Computed values

La2(CN2)F4 in R-3m
functional: DFT (r2SCAN)
magnetic moment: 0.00 μB/formula unit

Zn2Ag9Ba in I41/amd
functional: DFT (r2SCAN)
magnetic moment: 0.00 μB/formula unit